According to DFT-r2SCAN, ZnSr (Pm-3m) has a unit cell volume of 58.58 Å³ and a number of atoms in the cell of 2.
According to PET-OMAD-S (machine-learned potential), Sn$_{2}$AuCu$_{5}$ (Amm2) has a unit-cell volume of 235.8 Å³, a number of atoms in the cell of 16 and a volume per atom of 14.74 Å³.
According to SevenNet-l3i5 (machine-learned potential), In$_{2}$Ca$_{2}$O$_{5}$ (Ima2) has a unit cell volume of 528.0 Å³ and a number of atoms in the cell of 36.
According to DFT-r2SCAN, Ba$_{4}$O$_{3}$ (R-3m) has a conventional cell volume (hexagonal axes) of 550.8 Å³ and a number of atoms in the cell of 21.
At the rVV10 level, GeSe (C2/m) shows a cell volume (Z = 4) of 201.7 Å³ and a volume per atom of 25.22 Å³.
According to DFT-PBEsol, niobium monoarsenide (NbAs) (I4$_{1}$md) has a unit-cell volume (Z = 4) of 137.1 Å³ and a volume per atom of 17.13 Å³.
According to rVV10, Bi4SSeTe4 (Cm) has a volume of the unit cell of 666.6 Å³ and a number of formula units Z of 2.
According to PET-OMat-S (machine-learned potential), barium silicide (BaSi$_{2}$) (P4$_{3}$32) has a unit-cell volume of 310.5 Å³, a number of atoms in the cell of 12 and a volume per atom of 25.88 Å³.
According to HSE06+D3, lorandite (TlAsS$_{2}$) has a unit cell volume of 790.7 Å³, a number of formula units Z of 8 and a volume per atom of 24.71 Å³.
At the MACE-MPA-0 (machine-learned potential) level, La4Ru2MnFeSi4 (I-42m) shows a cell volume (Z = 2) of 506.0 Å³.
According to DFT-r2SCAN, WLuLaO$_{6}$ (P2$_{1}$) has a cell volume V (18 atoms) of 262.3 Å³.
According to DFT-r2SCAN, YPS (P4/nmm) has a volume of the conventional unit cell (Z = 2) of 116.5 Å³.
At the DFT-r2SCAN level, Na5Mn6P6 (Cmm2) shows a unit-cell volume (34 atoms) of 661.0 Å³ and a volume per atom of 19.44 Å³.
At the DFT-r2SCAN level, ScTaO4 (Cmmm) shows a cell volume V (Z = 2) of 142.5 Å³.
According to r2SCAN+rVV10, Be2PoTe (I-42d) has a cell volume of 378.1 Å³, a number of formula units Z of 4 and a volume per atom of 23.63 Å³.
At the DFT-PBEsol level, HgCu$_{2}$GeSe$_{2}$Te$_{2}$ (Amm2) shows a cell volume V of 812.5 Å³ and a number of formula units Z of 4.
At the HSEsol level, MoLu$_{2}$O$_{6}$ (C2/c) shows a conventional cell volume (72 atoms) of 856.8 Å³.
At the DFT-r2SCAN level, delafossite copper(I) gallium oxide shows a unit-cell volume (hexagonal axes) of 131.3 Å³ and a number of atoms in the cell of 12.
At the DFT-PBE level, V3MoCo4Si4 (P-43m) shows a unit cell volume of 161.9 Å³, a number of formula units Z of 1 and a volume per atom of 13.49 Å³.
According to DFT-r2SCAN, antifluorite dimagnesium germanide has a unit-cell volume of 258.1 Å³ and a number of atoms in the cell of 12.
At the DFT-r2SCAN level, AlHSe (P4$_{2}$/mmc) shows a cell volume V (6 atoms) of 90.90 Å³.
At the DFT-r2SCAN level, YbOs3PtSb12 (R-3) shows a volume of the conventional unit cell (hexagonal axes, Z = 3) of 1236 Å³ and a volume per atom of 24.23 Å³.
According to DFT-PBEsol, TiGeO$_{4}$ (Cmmm) has a volume of the unit cell of 119.7 Å³ and a number of atoms in the cell of 12.
At the DFT-r2SCAN level, cubic dititanium carbide shows a cell volume of 640.8 Å³ and a number of formula units Z of 16.